DFT results

Q: What does r²SCAN+rVV10 give for Rb3Dy3US8 (space group R-3m)?
A: The energy separation to the next valence band of the same spin is 0.06 eV.

Q: What does r²SCAN+rVV10 give for FrAgPuSe3 (space group Cmcm)?
A: The energy separation to the next valence band of the same spin is 0.18 eV.

Q: What does r²SCAN+U give for Cs2PbMnF6 (space group Fm-3m)?
A: The energy separation to the next valence band of the same spin is 0.13 eV.

Task: estimate the r²SCAN+U result for Li4Fe3TeO12 (space group P2).
Answer: energy separation to the next valence band of the same spin 0.19 eV